When Si2CGe (P63mc) is calculated with PBE, the cell volume V is 125.0 Å³ and the number of atoms in the cell is 8.

We ran PBEsol on ZrTi2 (I4/mmm) and found that its cell volume V (Z = 2) is 110.5 Å³.

We ran HSE06 on Lu3Ga3Al2O12 (Ia-3d, no. 230) and found that its unit cell volume (160 atoms) is 1755 Å³ and its volume per atom is 10.97 Å³.

When VO (Cmcm) is calculated with r2SCAN+U, the unit-cell volume (16 atoms) is 160.2 Å³.